{"formula": "Ta7WN8", "sg": "#164", "xc": "optB88-vdW", "remark": "doubtful: it includes the strain energy of another functional's geometry", "energy relative to the composition-weighted average of WN and TaN in their P63mc forms [meV atom⁻¹]": -8.904}